{"compound": "La2ScPt4Al3", "space_group": "P-4m2", "method": "r2SCAN", "magnitude of the Sc quadrupole coupling constant [MHz]": 18.9, "highest ν_NQR(Sc) [MHz]": 4.06}
{"compound": "CaPdAl2", "space_group": "Cmcm", "method": "r2SCAN", "magnitude of the Pd quadrupole coupling constant [MHz]": 126, "highest ν_NQR(Pd) [MHz]": 36.9, "Vzz(Al) [×10²¹ V/m²]": 2.38, "(Vxx − Vyy)/Vzz at the Al site": 0.17, "magnitude of the Al quadrupole coupling constant [MHz]": 8.45, "highest ν_NQR(Al) [MHz]": 2.52}
{"compound": "Hf2TiIn", "space_group": "P4/mmm", "method": "r2SCAN", "magnitude of the Ti quadrupole coupling constant [MHz]": 25.5, "highest ν_NQR(Ti) [MHz]": 5.47, "Vzz(In) [×10²¹ V/m²]": -5.48, "(Vxx − Vyy)/Vzz at the In site": 0.00, "magnitude of the In quadrupole coupling constant [MHz]": 102, "highest ν_NQR(In) [MHz]": 17.0}
{"compound": "PtTiZr2", "space_group": "P4/mmm, no. 123", "method": "r2SCAN", "magnitude of the Ti quadrupole coupling constant [MHz]": 23.9, "highest ν_NQR(Ti) [MHz]": 5.13}
{"compound": "GaCuLa2", "space_group": "P4/mmm, no. 123", "method": "r2SCAN", "magnitude of the Cu quadrupole coupling constant [MHz]": 1.26, "highest ν_NQR(Cu) [MHz]": 0.629, "Vzz(Ga) [×10²¹ V/m²]": -4.75, "(Vxx − Vyy)/Vzz at the Ga site": 0.00, "magnitude of the Ga quadrupole coupling constant [MHz]": 19.7, "highest ν_NQR(Ga) [MHz]": 9.83}
{"compound": "NaRbTeBr6", "space_group": "P312, no. 149", "method": "r2SCAN+rVV10", "magnitude of the Na quadrupole coupling constant [MHz]": 0.453, "highest ν_NQR(Na) [MHz]": 0.227, "Vzz(Te) [×10²¹ V/m²]": 0.27, "(Vxx − Vyy)/Vzz at the Te site": 0.00, "Vzz(Br) [×10²¹ V/m²]": 38.9, "(Vxx − Vyy)/Vzz at the Br site": 0.11}
{"compound": "MnMg6O8", "space_group": "Fm-3m, no. 225", "method": "r2SCAN+U", "magnitude of the Mn quadrupole coupling constant [MHz]": 0.062, "highest ν_NQR(Mn) [MHz]": 0.019}
{"compound": "MnLiNaSe2", "space_group": "P3m1, no. 156", "method": "r2SCAN", "magnitude of the Li quadrupole coupling constant [MHz]": 0.109, "highest ν_NQR(Li) [MHz]": 0.055, "Vzz(Mn) [×10²¹ V/m²]": -2.21, "(Vxx − Vyy)/Vzz at the Mn site": 0.19, "magnitude of the Mn quadrupole coupling constant [MHz]": 17.7, "highest ν_NQR(Mn) [MHz]": 5.26}